DFT results

| compound | space group | functional | remark | result |
|---|---|---|---|---|
| A-type scandia | - | r²SCAN | - | unit cell volume 54.95 Å³; number of formula units Z 1 |
| CuPt-ordered GaInAs2 | - | GGA-PBEsol | - | unit cell volume (hexagonal axes) 305.4 Å³; number of formula units Z 3 |
| orthorhombic nickel digermanide (NiGe2) | No. 58 | GGA-PBEsol | - | unit cell volume 90.54 Å³; number of formula units Z 2 |
| Sc2GaAl3N6 | C2/m | GGA-PBE | - | unit cell volume 236.1 Å³; number of formula units Z 2; volume per atom 9.836 Å³ |
| URu2Si2 | I4/mmm | OFR2 | not the ground state; doubtful | unit cell volume 162.2 Å³; number of atoms in the cell 10 |
| rhombohedral Al2Li14Si3 | No. 166 | GGA-PBE | - | unit cell volume (hexagonal axes, Z = 3) 869.8 Å³ |
| CdCl2-type nickel(II) chloride | - | rev-vdW-DF2 | - | unit cell volume (hexagonal axes) 174.7 Å³; number of atoms in the cell 9 |
| Sr2TiPbO6 | P4/mmm | DFT-LDA | - | unit cell volume 129.8 Å³; number of formula units Z 1; volume per atom 12.98 Å³ |
| tetragonal Sr2Ba2Sb2O | No. 139 | SevenNet-l3i5 (machine-learned potential) | - | unit cell volume (14 atoms) 471.7 Å³ |
| orthorhombic V3CP | No. 63 | r²SCAN | - | unit cell volume 223.8 Å³; number of formula units Z 4 |
| monoclinic In4NP3 | No. 8 | GGA-PBEsol | - | unit cell volume 361.1 Å³; number of formula units Z 2 |
| tetragonal La2CaSiN | No. 123 | GGA-PBEsol | - | unit cell volume (Z = 1) 116.5 Å³ |
| monoclinic Ag3KRb2C6 | No. 12 | MACE-MPA-0 (machine-learned potential) | - | unit cell volume 633.8 Å³; number of atoms in the cell 24 |
| β-GaS | P63/mmc | r²SCAN+rVV10 | - | unit cell volume 172.7 Å³; number of atoms in the cell 8 |
| orthorhombic AgAsS | No. 62 | r²SCAN | - | unit cell volume (Z = 4) 281.0 Å³ |
| Co4GeSi | P4/mmm | GGA-PBEsol | - | unit cell volume 73.65 Å³; number of formula units Z 1 |
| YScAl2O6 | Pmn21 | r²SCAN | - | unit cell volume 195.2 Å³; number of formula units Z 2 |
| hcp indium | No. 194 | GGA-PBEsol | doubtful | unit cell volume 51.60 Å³; number of atoms in the cell 2 |
| rhombohedral AlGa3BN5 | No. 160 | r²SCAN | - | unit cell volume (hexagonal axes) 304.6 Å³; number of formula units Z 3 |
| hexagonal AlInO3 | No. 194 | PW91 | - | unit cell volume 113.8 Å³; number of formula units Z 2 |
| iridium (Ir) | - | GGA-PBE | - | unit cell volume 57.78 Å³; number of atoms in the cell 4; volume per atom 14.44 Å³ |
| tetragonal SnTl4Ca5 | No. 123 | MACE-MPA-0 (machine-learned potential) | - | unit cell volume (Z = 1) 294.1 Å³; volume per atom 29.41 Å³ |
| orthorhombic ScBN2 | No. 33 | GGA-PBEsol | - | unit cell volume (Z = 4) 144.7 Å³; volume per atom 9.042 Å³ |
| monoclinic Al2PdCuTa2 | No. 12 | HSE03 | - | unit cell volume (Z = 2) 179.9 Å³ |
| Fe6Al3InSi6 | P1 | r²SCAN | - | unit cell volume (16 atoms) 198.0 Å³ |
| trigonal MoNbSe2Te2 | No. 156 | vdW-DF | doubtful | unit cell volume (Z = 1) 162.8 Å³ |
| tetragonal Bi3Rh4Sr2Sb | No. 115 | r²SCAN | - | unit cell volume (Z = 1) 236.5 Å³; volume per atom 23.65 Å³ |
| LaPtCd2 | Cmcm | r²SCAN | - | unit cell volume (16 atoms) 373.4 Å³ |
| antiperovskite Ca3SnO | Pm-3m | MACE-MPA-0 (machine-learned potential) | - | unit cell volume 115.5 Å³; number of atoms in the cell 5; volume per atom 23.09 Å³ |
| orthorhombic LCO (LiCoO2) | No. 33 | r²SCAN+U | - | unit cell volume 172.2 Å³; number of formula units Z 4 |
| rhombohedral In8AuPd6 | No. 148 | PET-OMat-S (machine-learned potential) | - | unit cell volume (hexagonal axes) 925.8 Å³; number of atoms in the cell 45 |
| rhombohedral Hg2STe | No. 160 | MACE-MPA-0 (machine-learned potential) | - | unit cell volume (hexagonal axes) 769.5 Å³; number of formula units Z 6 |